Calculated properties

formula; symmetry; case; method; remark; result; observed
rhombohedral Sr2LaRuO6; R-3; -; DFT-PBEsol; not the ground state; compression modulus 127 GPa; -
Ba2Au3Ga; Pmm2; -; DFT (LDA); doubtful: it includes the strain energy of another functional's geometry; formation energy from the elements -0.6 eV atom⁻¹; -
trigonal ordered CdTe0.5Se0.5; P3m1; -; r²SCAN+rVV10; -; "hole effective mass mh* in the (001) plane 0.58 m_e; c-axis hole effective mass 2.3 m_e"; -
trigonal Cs2RbBi2Cl9; P321; -; r²SCAN shifted to the HSE06 gap with spin–orbit coupling; -; "optical absorption edge at 1 μm⁻¹ (direct transitions only) 2.98 eV; theoretical E_onset − Eg 0.14 eV; optical absorption edge at 10 μm⁻¹ (direct transitions only) 3.16 eV; α_dir(589 nm) 0.00 per μm; theoretical maximum power conversion efficiency of a 0.5 μm thick solar cell from direct absorption 4.5 %"; -
As3Se2; R-3m; -; r²SCAN+rVV10; -; formation energy from the elements 0.0 eV atom⁻¹; -
Y5BSe4; I4/m; -; DFT-PBEsol; -; compression modulus 83 GPa; -
rutile-type CrO2; -; -; r²SCAN+U; -; "average QTAIM atomic volume of Cr 6.8 Å³; average QTAIM atomic volume of O 10.8 Å³"; -
orthorhombic V2Ni3B2; Cmmm; -; DFT-r2SCAN; -; "minimum B–B interatomic distance 1.73 Å; minimum nickel–boron bond distance d_min 2.11 Å; minimum vanadium–boron bond distance d_min 2.23 Å; minimum Ni–Ni interatomic distance 2.44 Å"; -
rutile-type RuO2; -; -0.75% biaxial strain parallel to (001); DFT-PBEsol; without LO-TO splitting; highest-frequency Γ mode without LO–TO splitting 734 cm-1; unstrained RuO2 (rutile, P42/mnm): highest zone-centre phonon 716 cm⁻¹ (single crystal, B2g, highest of Raman-active modes only, Raman scattering)
monoclinic Y3ONS2; C2/m; -; DFT-r2SCAN; -; "αe 2.17; conduction-band polaron binding energy 117 meV; e⁻ polaron eff. mass 1.8 m_e; average energy of the polar longitudinal-optic modes 53 meV"; -
PtS2 on ZrNBr; -; -; r²SCAN+rVV10; -; "interface binding energy 13.94 meV Å⁻²; interface spacing 3.427 Å; potential step due to the interface dipole 0.099 eV"; -
zinc-blende GaAs; F-43m; I on As's site, in the growth that favours it most; r²SCAN with HSE06 band edges; -; "formation energy in the +2 charge state with the Fermi level at the valence band maximum 0.66 eV; formation energy in the +1 charge state with the Fermi level at the valence band maximum 1.99 eV; formation energy in the 0 charge state with the Fermi level at the valence band maximum 3.33 eV; formation energy in the -1 charge state with the Fermi level at the valence band maximum 5.66 eV; formation energy in the -2 charge state with the Fermi level at the valence band maximum 6.86 eV"; -
SbPOF8; P21/c; -; r²SCAN+rVV10; -; "occupation n_5s per Sb atom 0.6; centre of gravity of the occupied Sb 5s states with respect to the top of the valence band -6.78 eV; occupation n_5p per Sb atom 0.8; centre of gravity of the occupied Sb 5p states with respect to the top of the valence band -3.56 eV; occupation n_3p per P atom 0.9; centre of gravity of the occupied P 3p states with respect to the top of the valence band -5.75 eV"; -
monoclinic BaNi(SO4)2; C2/m; -; r²SCAN+U; -; formation energy from the elements -2.0 eV atom⁻¹; -
BaSrZr2O6; Imm2; -; SevenNet-l3i5+D3(BJ) (machine-learned potential); -; formation energy from the elements -3.3 eV atom⁻¹; -
Mn0.25Ga0.75Pd2; Pnma; random alloy; DFT-r2SCAN; -; "mixing energy 12.0 meV per atom; interaction parameter Ω 0.192 eV per shared site; calculated density 10.53 g cm⁻³; excess volume relative to Vegard's law 0.0 %"; -
monoclinic Sr(NO2)2·H2O; P2_1; -; DFT-HSE06; -; theoretical E_gap 4.2 eV; -
CaMgSi; Pnma; Co on Mg's site, in the growth that favours it most; r²SCAN with HSE06 band edges; -; "formation energy in the +1 charge state with the Fermi level at the valence band maximum 1.79 eV; formation energy in the 0 charge state with the Fermi level at the valence band maximum 1.28 eV; formation energy in the -1 charge state with the Fermi level at the valence band maximum 1.38 eV; formation energy in the -2 charge state with the Fermi level at the valence band maximum 2.06 eV"; -
monoclinic CuFeP2; P2_1/m; -; DFT-r2SCAN; -; density of states N(E) averaged over approximately EF ± 0.2 eV 0.372 states/eV per atom; -
RbKRh2O4; P-6m2; -; DFT-r2SCAN; -; formation energy from the elements -1.2 eV atom⁻¹; -
monoclinic YWN3; C2/c; V_N, Wyckoff site 8f, x = 0.13, y = 0.24, z = 0.15; DD-RSH-CAM; further charges may be stable; "(2+/+) thermodynamic transition level above the valence band edge 1.11 eV; (2+/+) thermodynamic transition level below the conduction band edge 2.64 eV; (+/0) thermodynamic transition level above the valence band edge 2.77 eV; (+/0) thermodynamic transition level below the conduction band edge 0.98 eV"; -
(001) tetragonal TaGeAs surface; P4/nmm; -; RPBE; on (001), next to As and Ta; "DFT-RPBE H2 dissociation barrier starting from the gas-phase molecule 1.047 eV; DFT-RPBE transition state energy for dissociative chemisorption of H2 1.05 eV; RPBE energy of H2 fragments coadsorbed on neighboring sites 0.34 eV"; -
cubic Hg3(PO4)Cl; P2_13; -; DFT-r2SCAN; -; "average QTAIM atomic volume of Hg 20.4 Å³; average QTAIM atomic volume of P 2.9 Å³; average QTAIM atomic volume of O 14.0 Å³; average QTAIM atomic volume of Cl 25.1 Å³"; -
Nb3VNi8; Immm; -; DFT-r2SCAN; -; "calculated density 8.793 g cm⁻³; mean nearest-neighbour (NN) spacing 2.508 Å; unit-cell parameter a 4.407 Å; length of lattice vector b 7.760 Å; lattice parameter c 8.827 Å; mean separation ⟨d⟩ between niobium and its 10 closest neighbors 2.574 Å"; -
CoPa2ZrS5; Cmc21; -; DFT-r2SCAN; -; "average QTAIM atomic volume of Co 11.6 Å³; average QTAIM atomic volume of Pa 19.3 Å³; average QTAIM atomic volume of Zr 13.1 Å³; average QTAIM atomic volume of S 20.9 Å³"; -
(10-14) rhombohedral ScTiN2 surface; R-3m; terminated by ScTiN2 over ScTiN2; DFT-r2SCAN; -; "out-of-plane displacement of outer nitrogen atoms (positive away from the slab centre) 0.00 Å; out-of-plane displacement of outer titanium atoms (positive away from the slab centre) -0.17 Å; out-of-plane displacement of outer scandium atoms (positive away from the slab centre) -0.01 Å"; -
Be5Se2Te3; I-4m2; -; PET-OMAD-S (machine-learned potential); -; compression modulus 65 GPa; -
Zr2Tc; Cmcm; -; DFT-r2SCAN; -; magnetic moment per atom 0.0 Bohr magnetons per atom; -
hexagonal K3RaI4; P6_3/mmc; -; r²SCAN+rVV10; -; "minimum potassium–iodine bond distance d_min 3.47 Å; minimum radium–iodine bond distance d_min 3.72 Å"; -
rhombohedral ordered InP0.6As0.4; R3m; -; DFT-PBEsol; doubtful; κL along the c axis at 300 K 24.07 W/(m K); -
δ-HfN; -; -; DFT-r2SCAN; -; magnetic moment per atom 0.0 Bohr magnetons per atom; -
monoclinic ordered K1.5Na0.5CuAs; Pm; -; optB88-vdW; -; "directionally averaged hole effective mass (harmonic mean) 1.498 m_e; ΔH_mix relative to Na2CuAs (Cmcm) and K2CuAs (Cmcm) 14.66 meV per atom"; -